Calculated properties

KNaIn2Se4 [I422, #97], element: Na; a learned potential, harmonic, on a structure that the potential relaxed and DFT didn't; ratio of the lowest phonon gap's upper edge to its lower (1 if there is no gap) by a learned potential 1; zero-point energy by a learned potential 23.1 meV per atom; vibrational entropy at 298 K by a learned potential 337.6 J/(mol K); mean frequency of Na's vibrations by a learned potential 76 cm⁻¹; root-mean-square displacement of Na along one axis at 298 K by a learned potential 0.327 Å
NaCo2P2 [I4/mmm, #139]; a learned potential, harmonic, on a structure that the potential relaxed and DFT didn't; ratio of the lowest phonon gap's upper edge to its lower (1 if there is no gap) by a learned potential 1.31; zero-point energy by a learned potential 45.8 meV per atom; vibrational entropy at 298 K by a learned potential 126.5 J/(mol K)
magnesium chloride (MgCl2) [Pnnm, #58]; a learned potential, harmonic, on a structure that the potential relaxed and DFT didn't; ratio of the lowest phonon gap's upper edge to its lower (1 if there is no gap) by a learned potential 1; zero-point energy by a learned potential 36.8 meV per atom; vibrational entropy at 298 K by a learned potential 89.4 J/(mol K); vs experiment: MgCl2 (chloromagnesite, R-3m): standard entropy = 21.42 cal/(mol K) (298 K)
LiMgNiH6 [F-43m, #216]; PET-MAD, harmonic (on a structure that the potential relaxed and DFT didn't); ratio of the lowest phonon gap's upper edge to its lower (1 if there is no gap) by a learned potential 1.17; zero-point energy by a learned potential 149.0 meV per atom; vibrational entropy at 298 K by a learned potential 92.7 J/(mol K); harmonic heat capacity at 298 K by a learned potential 104.4 J/(mol K)
GdIrBeH2 [P6_3/mmc, #194], element: H; a learned potential, harmonic, on a structure that the potential relaxed and DFT didn't; ratio of the lowest phonon gap's upper edge to its lower (1 if there is no gap) by a learned potential 2.71; zero-point energy by a learned potential 114.3 meV per atom; vibrational entropy at 298 K by a learned potential 103.0 J/(mol K); mean frequency of H's vibrations by a learned potential 1222 cm⁻¹; root-mean-square displacement of H along one axis at 298 K by a learned potential 0.141 Å
PbNi3O6 [Cmcm, #63]; PET-OMat, harmonic (on a structure that the potential relaxed and DFT didn't); ratio of the lowest phonon gap's upper edge to its lower (1 if there is no gap) by a learned potential 1.01; zero-point energy by a learned potential 57.2 meV per atom; vibrational entropy at 298 K by a learned potential 214 J/(mol K); harmonic heat capacity at 298 K by a learned potential 204 J/(mol K)
KCuHg2S3 [Cc, #9], element: K; a learned potential, harmonic, on a structure that the potential relaxed and DFT didn't; ratio of the lowest phonon gap's upper edge to its lower (1 if there is no gap) by a learned potential 1.07; zero-point energy by a learned potential 28.5 meV per atom; vibrational entropy at 298 K by a learned potential 285.6 J/(mol K); mean frequency of K's vibrations by a learned potential 114 cm⁻¹; root-mean-square displacement of K along one axis at 298 K by a learned potential 0.155 Å
NiIr2 [Cmcm, #63], element: Ni; a learned potential, harmonic, on a structure that the potential relaxed and DFT didn't; ratio of the lowest phonon gap's upper edge to its lower (1 if there is no gap) by a learned potential 1; zero-point energy by a learned potential 31.1 meV per atom; vibrational entropy at 298 K by a learned potential 96.9 J/(mol K); mean frequency of Ni's vibrations by a learned potential 207 cm⁻¹; root-mean-square displacement of Ni along one axis at 298 K by a learned potential 0.062 Å
BaPtGe2 [Cmcm, #63]; a learned potential, harmonic, on a structure that the potential relaxed and DFT didn't; ratio of the lowest phonon gap's upper edge to its lower (1 if there is no gap) by a learned potential 1; zero-point energy by a learned potential 23.0 meV per atom; vibrational entropy at 298 K by a learned potential 161.2 J/(mol K)
Ti3Ta2Tc3 [P4mm, #99]; PET-MAD, harmonic (on a structure that the potential relaxed and DFT didn't); ratio of the lowest phonon gap's upper edge to its lower (1 if there is no gap) by a learned potential 1; zero-point energy by a learned potential 33.4 meV per atom; vibrational entropy at 298 K by a learned potential 248.8 J/(mol K); harmonic heat capacity at 298 K by a learned potential 186.4 J/(mol K)
Y2IrPtP2 [P-6m2, #187]; PET-OMAD, harmonic (on a structure that the potential relaxed and DFT didn't); ratio of the lowest phonon gap's upper edge to its lower (1 if there is no gap) by a learned potential 1.53; zero-point energy by a learned potential 32.3 meV per atom; vibrational entropy at 298 K by a learned potential 209.4 J/(mol K); harmonic heat capacity at 298 K by a learned potential 138.6 J/(mol K)
RbGd3O4F2 [P2_1/m, #11]; a learned potential, harmonic, on a structure that the potential relaxed and DFT didn't; ratio of the lowest phonon gap's upper edge to its lower (1 if there is no gap) by a learned potential 1.06; zero-point energy by a learned potential 47.1 meV per atom; vibrational entropy at 298 K by a learned potential 273 J/(mol K)
BaGaH5 [F-43m, #216]; a learned potential, harmonic, on a structure that the potential relaxed and DFT didn't; ratio of the lowest phonon gap's upper edge to its lower (1 if there is no gap) by a learned potential 1.26; zero-point energy by a learned potential 137.1 meV per atom; vibrational entropy at 298 K by a learned potential 109.2 J/(mol K)
Pd3Hg2 [I4/mmm, #139]; a learned potential, harmonic, on a structure that the potential relaxed and DFT didn't; ratio of the lowest phonon gap's upper edge to its lower (1 if there is no gap) by a learned potential 1; zero-point energy by a learned potential 22.0 meV per atom; vibrational entropy at 298 K by a learned potential 207.5 J/(mol K)
PbBi2TeO6 [Cmc21]; a learned potential, harmonic, on a structure that the potential relaxed and DFT didn't; ratio of the lowest phonon gap's upper edge to its lower (1 if there is no gap) by a learned potential 1.04; zero-point energy by a learned potential 49.8 meV per atom; vibrational entropy at 298 K by a learned potential 288 J/(mol K)
ZrTa4H5 [P2/m, #10], element: H; a learned potential, harmonic, on a structure that the potential relaxed and DFT didn't; ratio of the lowest phonon gap's upper edge to its lower (1 if there is no gap) by a learned potential 1.06; zero-point energy by a learned potential 139.8 meV per atom; vibrational entropy at 298 K by a learned potential 181 J/(mol K); mean frequency of H's vibrations by a learned potential 1354 cm⁻¹; root-mean-square displacement of H along one axis at 298 K by a learned potential 0.124 Å
Nb3Ge2 [P4/mbm, #127], element: Ge; a learned potential, harmonic, on a structure that the potential relaxed and DFT didn't; ratio of the lowest phonon gap's upper edge to its lower (1 if there is no gap) by a learned potential 1; zero-point energy by a learned potential 35.6 meV per atom; vibrational entropy at 298 K by a learned potential 148.0 J/(mol K); mean frequency of Ge's vibrations by a learned potential 216 cm⁻¹; root-mean-square displacement of Ge along one axis at 298 K by a learned potential 0.061 Å
RbI2Br [P2_13, #198]; PET-MAD, harmonic (on a structure that the potential relaxed and DFT didn't); ratio of the lowest phonon gap's upper edge to its lower (1 if there is no gap) by a learned potential 1.51; zero-point energy by a learned potential 12.6 meV per atom; vibrational entropy at 298 K by a learned potential 231.6 J/(mol K); harmonic heat capacity at 298 K by a learned potential 98.4 J/(mol K)
cesium bromodiiodide (CsI2Br) [Pnma, #62]; a learned potential, harmonic, on a structure that the potential relaxed and DFT didn't; ratio of the lowest phonon gap's upper edge to its lower (1 if there is no gap) by a learned potential 1.21; zero-point energy by a learned potential 13.3 meV per atom; vibrational entropy at 298 K by a learned potential 222.0 J/(mol K)
NaLaMgTeO6 [R3]; a learned potential, harmonic, on a structure that the potential relaxed and DFT didn't; ratio of the lowest phonon gap's upper edge to its lower (1 if there is no gap) by a learned potential 1.08; zero-point energy by a learned potential 66.5 meV per atom; vibrational entropy at 298 K by a learned potential 202 J/(mol K)
γ-titanium monohydride (TiH) [P4_2/mmc, #131], element: Ti; PET-MAD, harmonic (on a structure that the potential relaxed and DFT didn't); ratio of the lowest phonon gap's upper edge to its lower (1 if there is no gap) by a learned potential 3.26; zero-point energy by a learned potential 146.1 meV per atom; vibrational entropy at 298 K by a learned potential 26.2 J/(mol K); harmonic heat capacity at 298 K by a learned potential 24.2 J/(mol K); mean frequency of Ti's vibrations by a learned potential 231 cm⁻¹; root-mean-square displacement of Ti along one axis at 298 K by a learned potential 0.069 Å
CsLa2CuSe4 [Cmcm], element: Cu; a learned potential, harmonic, on a structure that the potential relaxed and DFT didn't; ratio of the lowest phonon gap's upper edge to its lower (1 if there is no gap) by a learned potential 1; zero-point energy by a learned potential 21.6 meV per atom; vibrational entropy at 298 K by a learned potential 339.2 J/(mol K); mean frequency of Cu's vibrations by a learned potential 105 cm⁻¹; root-mean-square displacement of Cu along one axis at 298 K by a learned potential 0.131 Å
Lu2SnTe4 [C2/c]; PET-MAD, harmonic, on a structure that the potential relaxed and DFT didn't; ratio of the lowest phonon gap's upper edge to its lower (1 if there is no gap) by a learned potential 1; zero-point energy by a learned potential 16.9 meV per atom; vibrational entropy at 298 K by a learned potential 336.0 J/(mol K)
CuNiPt2O6 [Immm]; PET-OMat, harmonic, on a structure that the potential relaxed and DFT didn't; ratio of the lowest phonon gap's upper edge to its lower (1 if there is no gap) by a learned potential 1; zero-point energy by a learned potential 69.1 meV per atom; vibrational entropy at 298 K by a learned potential 184 J/(mol K)